Simulation summary

Crystal & Space group & Theory & Computed band gap [eV] \\
\hline
TiSnO$_{4}$ & F$\bar{4}$3m, No. 216 & GW (G₀W₀@PBE) & 6.16 \\